Calculated properties

We ran PET-MAD-S 1.6 (machine-learned potential) on Ga2AlN2Sb (I-4m2) and found that its unit cell volume (Z = 2) is 190.5 Å³ and its volume per atom is 15.88 Å³.
We ran PBEsol on tetragonal TaNbAg2 (P4/mmm) and found that its volume of the unit cell is 67.41 Å³ and its number of formula units Z is 1.
When tetragonal FePt4Zn (P4/mmm) is calculated with PBEsol, the cell volume V (Z = 1) is 84.77 Å³ and the volume per atom is 14.13 Å³.
When TiSiO4 (P-421m) is calculated with HSE06, the unit cell volume is 107.8 Å³, the number of atoms in the cell is 12 and the volume per atom is 8.985 Å³.
When orthorhombic MnNiAl2 (Cmmm) is calculated with PBEsol, the volume of the unit cell (8 atoms) is 97.36 Å³.
When monoclinic K3Sc3SeS2Te3 (Cm) is calculated with PBEsol, the cell volume V (Z = 2) is 648.3 Å³.
When orthorhombic LaYCu2 (Amm2) is calculated with PBEsol, the unit cell volume is 178.0 Å³ and the number of atoms in the cell is 8.
When paraelectric LiNbO3 is calculated with PBE, the cell volume V (hexagonal axes, Z = 6) is 325.5 Å³.
When Na2MgI2Br2 (Cmmm) is calculated with r²SCAN+rVV10, the cell volume is 428.1 Å³ and the number of formula units Z is 2.
We ran MACE-MPA-0+D3(BJ) (machine-learned potential) on cubic ZrSiO4 (F-43m) and found that its volume of the conventional unit cell is 575.5 Å³ and its number of atoms in the cell is 24.
When tetragonal AgHg2FeTe4 (I-42m) is calculated with r²SCAN+rVV10, the unit cell volume is 509.0 Å³, the number of formula units Z is 2 and the volume per atom is 31.81 Å³.
We ran HSE06 on CsAlSi7P2 (P21/m) and found that its unit-cell volume is 486.4 Å³ and its number of formula units Z is 2.
We ran vdW-DF3-opt1 on HfZrSn2S8 (Cm) and found that its unit cell volume is 541.6 Å³ and its number of formula units Z is 2.
When rhombohedral ScGaN2 (R-3m) is calculated with PBE, the cell volume (hexagonal axes) is 127.3 Å³ and the number of atoms in the cell is 12.
We ran r2SCAN on monoclinic Zn3Mo2O9 (P21/m) and found that its volume of the conventional unit cell is 409.6 Å³ and its number of atoms in the cell is 28.
We ran r2SCAN on tetragonal MnPd2Pt5 (I4/mmm) and found that its cell volume (16 atoms) is 240.5 Å³.
When hexagonal LuI3 (P63/m) is calculated with r²SCAN+D3(BJ), the unit-cell volume is 343.6 Å³ and the number of atoms in the cell is 8.
When cubic Ti2RhIr (Fm-3m) is calculated with r2SCAN, the unit-cell volume is 237.8 Å³, the number of atoms in the cell is 16 and the volume per atom is 14.86 Å³.
When monoclinic Sn4Ge3 (C2/m) is calculated with LDA, the unit cell volume (Z = 2) is 337.0 Å³.
When rhombohedral Ga2Al2B3As7 (R3m) is calculated with PBEsol, the cell volume (hexagonal axes, 42 atoms) is 786.7 Å³.
We ran PBEsol on monoclinic Nb3SnO8 (P2) and found that its volume of the unit cell is 151.4 Å³, its number of formula units Z is 1 and its volume per atom is 12.62 Å³.
When orthorhombic Pt2FeCo (Imm2) is calculated with EAM (force field) (remark: doubtful: it relaxed to a cell whose proportions differ from the given one's by over 8%), the unit cell volume (Z = 2) is 98.22 Å³ and the volume per atom is 12.28 Å³.
We ran PBEsol on GaSc3N4 (Imm2) and found that its unit cell volume (16 atoms) is 203.0 Å³.
When rhombohedral SrGeO3 (R32) is calculated with r²SCAN+rVV10, the conventional cell volume (hexagonal axes) is 376.9 Å³ and the number of atoms in the cell is 30.
When monoclinic Hg2Ag3 (C2/m) is calculated with LDA, the cell volume V (Z = 2) is 169.4 Å³.
When CaFeGe2 (Cmcm) is calculated with r2SCAN, the volume of the conventional unit cell (Z = 4) is 309.8 Å³.
When triclinic Ge8H26Al2N4 (P-1) is calculated with r²SCAN+rVV10, the volume of the unit cell is 493.0 Å³ and the number of formula units Z is 1.
We ran PBEsol on Ti2CrAg (P4/mmm) and found that its unit cell volume is 60.20 Å³ and its number of atoms in the cell is 4.
When AcCuBi2 (P4/nmm) is calculated with PBEsol, the unit cell volume (8 atoms) is 220.2 Å³.
We ran LDA on Y2TiRh3 (P4/mmm) and found that its unit cell volume (6 atoms) is 103.2 Å³.
When tetragonal Sr24Ti7SnO40 (I-4m2) is calculated with r²SCANh, the cell volume (144 atoms) is 2183 Å³.
We ran r2SCAN on rhombohedral CrPt2Al4 (R-3m) and found that its cell volume (hexagonal axes) is 321.5 Å³ and its number of formula units Z is 3.